r²SCAN gives CaGa₆Pd in No. 123 an elastic modulus c11 of 111 GPa, an elastic modulus c12 of 39.6 GPa, an elastic modulus c13 of 64.8 GPa, an elastic modulus c33 of 120 GPa, an elastic modulus c44 of 25.4 GPa and an elastic modulus c66 of 20.0 GPa.
GGA-PBEsol gives GeN₄Sc₂Zn in No. 82 ((110) biaxial strain, ε = +0.8%) (remark: without LO-TO splitting) a highest Γ-point phonon frequency of 678 cm^-1.
HSE gives CuLaSb in No. 187 (fixed LaPtSb cell) (remark: without LO-TO splitting) a highest Γ-point phonon frequency of 178 cm^-1.
HSE06 with spin–orbit coupling gives electrons in YPS in Pnma a (S²σ/τ)_max at T = 300 K of 9.8 ×10¹⁰ W/(m K² s), a (S²σ/τ)_max at T = 600 K of 22 ×10¹⁰ W/(m K² s) and a (S²σ/τ)_max at T = 900 K of 36 ×10¹⁰ W/(m K² s).
r2SCAN+rVV10 predicts that BaSr2In2Sb4 in C2/m has an interband imaginary permittivity ε″ at 3 eV of 14 and an interband imaginary permittivity ε″ at 5 eV of 7.6.
r2SCAN+rVV10 predicts that the NaBr(100)/RbGeI₃(100) interface has a work of separation of 0.196 J m-2, a minimum interfacial distance of 3.04 angstrom and an interfacial dipole of -0.446 eV.
r2SCAN with HSE06 band edges predicts that the point defect Va_{O} in Ge₂O₆Ti in No. 15 (8f site at (0.14, 0.23, 0.24)) has a N_unpaired (q = +2) of 0.00, a N_unpaired (q = 0) of 0.00 and a N_unpaired (q = -1) of 1.
r2SCAN with HSE06 band edges gives Mg on Y's site in SrY2O4 in Pnma (site 4c at 0.08 0.25 0.39, in the growth that favours it most) a charge-state +1 formation energy (E_F at the VB maximum) of 1.22 eV, a charge-state 0 formation energy (E_F at the VB maximum) of 1.89 eV and a charge-state -1 formation energy (E_F at the VB maximum) of 2.98 eV.